Calculated properties

r2SCAN meta-GGA run on I impurity in Cu at T = 550 K finished: free energy of segregation to grain boundaries = -1.29 eV, segregation energy at the deepest site = -1.49 eV, volume added per dissolved atom = 16.4 Å³